At the DFT-PBEsol level, CdGeBr6 (R-3, #148) shows a volume of the conventional unit cell (hexagonal axes, Z = 3) of 656.4 Å³.
At the DFT (r2SCAN) level, RbK2WS4 (I-42m, #121) shows a volume of the conventional unit cell of 475.1 Å³ and a number of atoms in the cell of 16.
At the SevenNet-0 (machine-learned potential) level, YLuO3 (P-3m1, #164) shows a volume of the conventional unit cell of 132.9 Å³ and a number of formula units Z of 2.
According to MACE-MPA-0 (machine-learned potential), HfTaMoC3 (P3m1, #156) has a volume of the conventional unit cell of 67.88 Å³ and a number of formula units Z of 1.